Computed values

Fe$_{11}$Gd$_3$Si$_4$ (P6/mmm, no. 191) was studied in PBE+U (remark: another spin order may be lower), where its magnetic moment per formula unit equals 2.41 μB. Within r²SCAN, Ni3Cu (I4/mmm) is found to have a total magnetic moment of 1.91 μB per formula unit. Within r²SCAN, DyK$_3$F$_6$ (Fm-3m, no. 225) (remark: 4f moments left out) is found to have a magnetic moment per formula unit of 0.00 μB. Co$_4$Nb$_5$P$_4$ (I4/m, no. 87) was studied in r²SCAN, where its magnetic moment equals 4.79 μB per formula unit. Within r²SCAN, ZrSc$_5$ (Amm2, no. 38) is found to have a total spin moment of 0.26 μB/formula unit. Within HSE06, CsKPd2F6 (Fm-3m) is found to have a magnetic moment per formula unit of 0.00 μB. Ti8C5 (R-3m) was studied in r²SCAN, where its total spin moment equals 0.00 μB/formula unit. Within PBE, PtNi5 (Pmmm) (remark: another spin order may be lower) is found to have a magnetic moment per formula unit of 3.61 μB. La2MnPd4As3 (P-4m2) was studied in r²SCAN, where its net moment per formula unit equals 0.00 μB. CuNi (R-3m, no. 166) was studied in EV93, where its magnetic moment equals 0.43 μB/formula unit. Within r2SCAN+rVV10, VNb$_2$Te$_4$Se$_2$ (P3m1, no. 156) is found to have a total magnetic moment of 2.83 μB/formula unit. Within MS-PBEl, VTiHfTe$_6$ (P3m1, no. 156) (remark: another spin order may be lower) is found to have a magnetic moment of 1.29 μB/formula unit. Within r²SCAN, Cr$_5$Se$_8$ (C2/m, no. 12) is found to have a net magnetic moment of 14.00 μB/formula unit. In2O3 (Pbcn) was studied in r2SCAN+rVV10, where its net moment per formula unit equals 0.00 μB. Ba$_4$O$_3$ (Pm-3m, no. 221) was studied in r²SCAN, where its magnetic moment equals 0.00 μB/formula unit. Within PBEsol, NiPdPtFe (Pmmm, no. 47) is found to have a total spin moment of 4.68 μB/formula unit. Within HISS, FeNaGe$_2$O$_6$ (C2/c, no. 15) (remark: not the ground state) is found to have a magnetic moment of 5.0 μB per formula unit. Pd$_5$TiSi (P4/mmm, no. 123) was studied in r²SCAN, where its net moment per formula unit equals 0.00 μB. Within WC, OsK$_2$RbO$_4$ (I-4m2, no. 119) (remark: other calculations of this phase find no net moment) is found to have a magnetic moment per formula unit of 1.00 μB. orthorhombic CrVO4 (Cmcm) was studied in WC (remark: other calculations of this phase find no net moment), where its total spin moment equals 3.0 μB per formula unit. Within PBE, cubic double perovskite AlSr$_2$SbO$_6$ is found to have a total spin moment of 0.00 μB/formula unit. Within r²SCAN, ZrSr$_6$O$_8$ (Fm-3m, no. 225) is found to have a magnetic moment of 0.00 μB per formula unit. Fe7V3O16 (Cm) was studied in r2SCAN+U, where its magnetic moment equals 13.0 μB/formula unit. Pa$_3$TeI$_7$ (P3m1, no. 156) was studied in r2SCAN+rVV10, where its net moment equals 6.00 μB/formula unit. AuAgTa$_6$ (Pm-3, no. 200) was studied in r²SCAN, where its total magnetic moment equals 0.73 μB per formula unit. VOBr (Pmmn) was studied in LDA (remark: other calculations of this phase find no net moment), where its total magnetic moment equals 2.00 μB per formula unit. KSiON (P2$_1$2$_1$2$_1$, no. 19) was studied in r²SCAN, where its net moment per formula unit equals 0.00 μB. Within r²SCAN, Os$_3$FeNb$_4$Sb$_4$ (P-43m, no. 215) is found to have a total spin moment of 0.00 μB per formula unit. ZnCu$_2$Ge$_5$P$_8$ (C2, no. 5) was studied in r²SCAN, where its total spin moment equals 0.00 μB per formula unit. Within PBEsol, Pd$_6$TiY$_2$ (P6/mmm, no. 191) (remark: doubtful; another spin order may be lower) is found to have a total magnetic moment per formula unit of 0.8 μB. IrReSi$_2$ (P2$_1$, no. 4) was studied in r²SCAN, where its total spin moment equals 0.00 μB per formula unit. Ga$_2$Fe$_4$O$_9$ (C2/m, no. 12) was studied in r2SCAN+U, where its magnetic moment per formula unit equals 0.00 μB.